DFT results

ZrHfO$_{3}$S (No. 25) was studied in PBEsol, where its static relative permittivity equals 23.6.
Within r2SCAN, Te on the Cl site (TeCl) in novgorodovaite (CaCH$_{2}$O$_{3}$Cl) (1 in 4) is found to have a total magnetization of the cell of 1 Bohr magnetons and a maximum local spin moment of 0.465 Bohr magnetons.
Within PBEsol, infinite-layer CuCaO$_{2}$ is found to have an atomic volume of 11.5 Å³ per atom.
CrKAs$_{2}$Se$_{7}$ (No. 5) was studied in r2SCAN, where its formation energy from the elements equals -0.43 eV/atom.
Within PBE, Ru$_{3}$CeSi$_{2}$ (No. 191) is found to have an atomic volume of 16.4 Å³ per atom.
YbTlI$_{3}$ (No. 63) was studied in PBE, where its atomic volume equals 41.4 Å³ per atom.
Within rSCAN, Zn$_{2}$Cd$_{2}$Pd$_{2}$TiHf (No. 25) (1 + 1 superlattice) (remark: doubtful: the average over energy may be far from the value at the Fermi level itself, and can even change the other way) is found to have a density of states within about 0.4 eV of the Fermi energy of 0.606 states/eV per atom.
RaS (No. 63) was studied in a calculation of masses (PBEsol's bands fitted to HSE06's, without spin-orbit coupling), where its electron complexity factor (HSE06) equals 1.1, its m*$_{DOS}$,e (HSE06) equals 0.51 mₑ, its smallest principal electron effective mass (HSE06) equals 0.33 mₑ, its m$_{e}$* (HSE06, heaviest direction) equals 0.90 mₑ, its HSE06 minimum direct CB1–CB2 splitting near the CBM equals 0.44 eV and its assured HSE06 conduction-band complexity factor equals 1.1.